First-principles data

- Li2MgNi2 in R-3m: PBEsol conventional cell volume (hexagonal axes) 190.1 Å³, number of atoms in the cell 15
- Sc2InGaS6 in Pm: rev-vdW-DF2 unit-cell volume 235.1 Å³, number of formula units Z 1
- La6Ge6V5S22 in P-1: r2SCAN+rVV10 conventional cell volume 817.8 Å³, number of atoms in the cell 39, volume per atom 20.97 Å³
- VTaGeC in P6_3mc: r2SCAN cell volume V (Z = 2) 103.9 Å³
- CuAu-type In0.5Ga0.5As: PBEsol unit cell volume (4 atoms) 101.9 Å³
- Fe7Co24Pd intermetallic in Pm-3m: r2SCAN volume of the unit cell 358.4 Å³, number of atoms in the cell 32
- Hg2Sb2O5 in P-3m1: rev-vdW-DF2 volume of the unit cell (9 atoms) 137.0 Å³, volume per atom 15.22 Å³
- magnesium zinc fluoride MgZn3F8 in Immm: PBEsol volume of the unit cell 274.9 Å³, number of formula units Z 2
- Pb5S2Se2Te in R3m: PET-OMat-S (machine-learned potential) unit-cell volume (hexagonal axes) 894.1 Å³, number of atoms in the cell 30, volume per atom 29.80 Å³
- SrCaOTe in P63mc: vdW-DF2 unit cell volume 239.3 Å³, number of formula units Z 2
- Cd3SeTe2 in P3m1: bond-order (force field) cell volume (12 atoms) 381.1 Å³
- copper gallium aluminum oxide Cu2GaAlO4 in P-3m1: r2SCAN unit-cell volume 84.20 Å³, number of atoms in the cell 8
- Zn2TeS in Pmc2_1: r2SCAN+rVV10 volume of the conventional unit cell 187.8 Å³, number of formula units Z 2, volume per atom 23.47 Å³
- 211 MAX phase AlNb2C: MS2 unit cell volume (8 atoms) 115.6 Å³
- Ti3InN4 in Pm-3m: PBEsol volume of the unit cell (Z = 1) 81.64 Å³, volume per atom 10.21 Å³
- Fe4V4CO in Pmmm: PBEsol (remark: doubtful) unit cell volume 109.6 Å³, number of atoms in the cell 10, volume per atom 10.96 Å³